Computed values

InRh2Si (P4/mmm) / MACE-MPA-0 (machine-learned potential) / wavenumber of the lowest-lying optical phonon at the Brillouin zone centre (negative if imaginary): 59.49 cm-1
PdZr (P4/nmm, No. 129) / DFT-PBEsol / wavenumber of the lowest-lying optical phonon at the Brillouin zone centre (negative if imaginary): 110.8 cm-1
Sc4LiCu (Cmmm) / DFT-r2SCAN / wavenumber of the lowest-lying optical phonon at the Brillouin zone centre (negative if imaginary): 105.3 cm-1
CuRhIrTi (F-43m, No. 216) / PET-OMAD-S (machine-learned potential) / wavenumber of the lowest-lying optical phonon at the Brillouin zone centre (negative if imaginary): 163.1 cm-1